When Cs2HfBr5I [No. 107] is calculated with PBEsol, the unit cell volume is 656.1 Å³, the number of formula units Z is 2 and the volume per atom is 36.45 Å³.
When half-Heusler HfRhSb is calculated with r2SCAN, the cell volume V (12 atoms) is 245.9 Å³ and the volume per atom is 20.49 Å³.
When Cs4Mg2SbAsI2 [No. 1] is calculated with LDA, the cell volume V is 416.0 Å³ and the number of atoms in the cell is 10.
When SbBr2F [No. 8] is calculated with optB86b-vdW, the cell volume V (8 atoms) is 224.3 Å³.
We ran rVV10 on BaMg2Ge2 [I4/mmm] and found that its cell volume V (10 atoms) is 255.1 Å³.
We ran PBE on H-lanthanum borate [No. 11] and found that its unit-cell volume is 131.1 Å³ and its number of atoms in the cell is 10.
When Nb2CN [No. 123] is calculated with PBE, the unit cell volume is 44.07 Å³, the number of atoms in the cell is 4 and the volume per atom is 11.02 Å³.
When PbCuF8 [No. 12] is calculated with r2SCAN, the cell volume is 269.2 Å³ and the number of atoms in the cell is 20.
We ran r2SCAN+rVV10 on Na4GaI2Cl3 [No. 8] and found that its unit-cell volume (Z = 2) is 536.6 Å³.
When Na3AgAu2C6 [No. 12] is calculated with HSE06, the cell volume (Z = 2) is 451.7 Å³.
When SnCdSSe [R3m] is calculated with PBEsol, the unit cell volume (hexagonal axes) is 275.4 Å³, the number of formula units Z is 3 and the volume per atom is 22.95 Å³.
We ran r2SCAN+rVV10 on HfRh3B [No. 221] and found that its unit cell volume is 68.15 Å³ and its number of atoms in the cell is 5.